Computed values

According to DFT (r2SCAN), orthorhombic Zn3STe2 in Imm2, No. 44 has a conventional cell volume (Z = 2) of 303.4 Å³.

At the DFT-PBEsol level, HfVGe in P4/nmm shows a conventional cell volume (Z = 2) of 96.38 Å³.

According to hybrid DFT (HSE06), InAl4N5 in I-4 has a conventional cell volume of 224.7 Å³, a number of formula units Z of 2 and a volume per atom of 11.24 Å³.

At the DFT-PBE level, trigonal RuIrAgCu in P3m1, No. 156 shows a conventional cell volume of 58.48 Å³ and a number of atoms in the cell of 4.

According to r2SCAN+U+rVV10, NaNiCoO4 in C2/m has a conventional cell volume of 585.2 Å³, a number of formula units Z of 8 and a volume per atom of 10.45 Å³.

According to DFT (r2SCAN), orthorhombic ScMgB4 in Immm, No. 71 has a conventional cell volume (12 atoms) of 118.0 Å³.

According to DFT-PBE, orthorhombic RuV2WO10 in Pmn21, No. 31 has a conventional cell volume (Z = 2) of 445.9 Å³.

According to r2SCAN+rVV10, trigonal BiMoS3 in P-3, No. 147 has a conventional cell volume of 1574 Å³ and a number of formula units Z of 14.